DFT results

Formula	Symmetry	System	Functional	Remark	Result	measured
orthorhombic Ba2ZnBi2 intermetallic	Ibam, No. 72	-	HSE06	-	theoretical lowest direct band-gap energy E_dir 0.855 eV	-
Ti4GePN2	P-6m2	-	r2SCAN	-	formation energy from the elements -1.43 eV atom⁻¹	-
tetragonal Sr2Rh4Bi3Sb (strontium rhodium bismuth antimonide)	P-4m2, No. 115	-	r2SCAN	-	cell volume per atom 23.6 Å3/atom	-
tetragonal Dy3Ga2 intermetallic	I4/mcm, No. 140	-	r2SCAN	-	E_above_hull 0.0 meV per atom; mass per unit volume 8.40 g/cc	-
YHfB4	P6/mmm	2 + 2 superlattice	rMS-RPBEl	-	density of electronic states g(E) within roughly 0.4 eV on either side of the Fermi level 0.222 states/eV per atom	-
trigonal H2Ca2O3	P-3m1, No. 164	-1.6% uniaxial strain along [11-20]	rev-vdW-DF2	-	photon energy at which the absorption coefficient reaches 10 μm⁻¹ 5.006 eV; reflectivity R(λ = 589 nm) 8.305 %; n at 589 nm 1.810; k at 589 nm 0.000; n at 193 nm 1.893; k at 193 nm 0.438	-
orthorhombic InAsS3	Cmc2_1, No. 36	Ge-for-As substitution	r2SCAN+rVV10 with HSE06 band edges	-	E_ZPL (electron capture, initial charge 0) 0.96 eV; lattice reorganization energy λ (e⁻ capture, initial q = 0) 0.41 eV; average phonon energy for electron capture in charge state 0 28 meV; lower-bound estimate of the Huang–Rhys parameter S for electron trapping in charge state 0 14.4; classical CC-diagram barrier to nonradiative electron trapping by a defect of charge 0 0.18 eV; free-to-bound emission peak (radiative electron capture, initial q = 0) 0.55 eV	-
tetragonal SrMgBi2 intermetallic	P4/nmm, No. 129	-	r2SCAN+rVV10	-	plasma energy 4.27 eV; rms band velocity at the Fermi level 8.97 ×10⁵ m/s; resistivity–mean free path product (ρλ) 39.5 ×10⁻¹⁶ Ω m²; lowest plasma frequency ωp 0.34 eV; plasma frequency along the direction where it is highest 5.22 eV; resistivity × MFP along the best axis 27.1 ×10⁻¹⁶ Ω m²	-
rhombohedral Ba3Al(BO3)3	R-3, No. 148	-	r2SCAN	-	√⟨u_c²⟩ of Ba at 298 K 0.082 Å; rms vibrational amplitude of barium in a direction perpendicular to c at 298 K 0.080 Å; √⟨u_c²⟩ of Al at 298 K 0.064 Å; rms vibrational amplitude of aluminum in a direction perpendicular to c at 298 K 0.071 Å; √⟨u_c²⟩ of B at 298 K 0.071 Å; rms vibrational amplitude of boron in a direction perpendicular to c at 298 K 0.076 Å	-
Ba2MgMoO6	Fm-3m	K on Ba's site, in the growth that favours it most	r2SCAN with HSE06 band edges	-	E_form at the VBM (q = +1) 1.66 eV; E_form at the VBM (q = 0) 1.78 eV	-
amorphous HfSiO4	-	Mo-for-Hf substitution, mean over sites, Fermi level at the valence band's top, against bcc Mo and hcp Hf	r2SCAN	the same calculation in HSE06 failed its lab check; a learned potential made the glass	defect formation energy E_f in the +2 charge state 2.20 eV; defect formation energy E_f in the +1 charge state 3.59 eV; defect formation energy E_f in the 0 charge state 5.79 eV; defect formation energy E_f in the -1 charge state 8.83 eV	-
monoclinic WInO4 (tungsten indium oxide)	P2_1/c, No. 14	S-for-O substitution (2-fold site), 1 in 16	HSE06	-	density of electronic states g(E) within roughly 0.4 eV on either side of the Fermi level 0.247 states/eV per atom	-
TiIr4Al3	I4/mmm	-	r2SCAN	-	avg. Bader charge (Ti) 1.61 e; avg. Bader charge (Ir) -2.07 e; avg. Bader charge (Al) 2.22 e	-
TaSi2 deposited on CdTe (110)	-	-	r2SCAN	-	γ_int 1.55 J/m²	-
ZrNiSn half-Heusler	-	-	r2SCAN	-	E_above_hull 0.0 meV per atom; cohesive energy of the solid 5.29 eV atom⁻¹; mass per unit volume 7.81 g/cc; formation energy with SOC -0.754 eV atom⁻¹	density 7.81 g/cm³ (MgAgAs type, X-ray density, X-ray powder diffraction)
Ca2BeN2	I4/mmm	-	r2SCAN	-	E_above_hull 0.0 meV per atom; cohesive energy of the solid 4.65 eV atom⁻¹; mass per unit volume 2.69 g/cc	-